| crystal | space group | functional | result | experiment |
|---|---|---|---|---|
| Sr2Nb2O7 | Fd-3m | r2SCAN | strain at the best match to 4H-SiC(0001) that keeps its symmetry 18.3 %; smallest cell that fits 4H-SiC(0001) within 2% 230 Å²; strain at the best simple match to 4H-SiC(0001) that keeps its symmetry 18.3 %; strain at the best simple match to 4H-SiC(0001) 18.3 % | - |
| Ta3VS6 | P6322 | r2SCAN | bulk modulus 102 GPa | - |
| Cs2AgCaBr5 | Cmc21 | r²SCAN+rVV10 | calculated band gap 3.31 eV | - |
| galenobismutite (PbBi2S4) | - | HSE06 | calculated least direct gap 1.76 eV; density 6.82 g/cm³; energy above competing phases 4 meV/atom | density 7.04 g/cm³ (galenabismuthite, 298 K) |